First-principles data

compound	symmetry	theory	result
Ca₂As₃	P2/c, No. 13	r2SCAN meta-GGA	hole effective mass mh* at 15° from [001] 0.44 m_0; hole effective mass at 15 degrees from the direction perpendicular to the bc plane 0.63 m_0; hole eff. mass (b direction) 0.99 m_0
KSe₂Br₄	P1, No. 1	r2SCAN+rVV10	hole effective mass along a direction 12° from [101] 5.0 m_0; hole effective mass along a direction 6° from [101̄] 6.5 m_0; effective hole mass at 6 degrees from the direction perpendicular to the a–c plane 22 m_0
La6MgGe2S14	P3	r2SCAN meta-GGA	effective mass of holes in the a–b plane 1.9 m_0; hole effective mass along c 0.38 m_0
alpha-quartz-type iron phosphate	-	r2SCAN+U	effective mass of holes in the a–b plane 3.5 m_0
zirconium triselenide	P2₁/m, No. 11	r2SCAN+rVV10	hole eff. mass (b direction) 0.25 m_0; hole effective mass at 3 degrees from the direction perpendicular to the bc plane 2.6 m_0; hole effective mass mh* at 3° from [001] 2.8 m_0
Na2RhTeO6	R3	r2SCAN meta-GGA	effective mass of holes in the a–b plane 30 m_0
C₈H₂O₄F₄·2H₂O	P2₁/c, No. 14	r2SCAN+rVV10	hole eff. mass (b direction) 3.6 m_0; hole effective mass along c 4.4 m_0
C14H14CdN2O5	P-1	r2SCAN+rVV10	hole effective mass along a direction 18° from [111] 6.0 m_0; hole mass mh at 20° off the b-axis 7.8 m_0
SrLa₂F₈	Cm, No. 8	r2SCAN meta-GGA	effective mass of holes at 9° to the a-axis 1.2 m_0; hole effective mass mh* at 9° from the (001) normal 5.9 m_0
Ag2BeSiS4	I-4	r2SCAN meta-GGA	effective mass of holes in the a–b plane 1.0 m_0; hole effective mass along c 2.2 m_0
Na₁₄Al₄O₁₃	P2₁/c, No. 14	r2SCAN meta-GGA	hole effective mass mh* at 2° from the (001) normal 5.6 m_0; effective mass of holes at 2° to the a-axis 22 m_0
Rb₂NpPuSe₄	P2/m, No. 10	r2SCAN+rVV10	hole eff. mass (b direction) 0.35 m_0; effective mass of holes at 7° to the a-axis 3.1 m_0; hole effective mass mh* at 7° from the (001) normal 18 m_0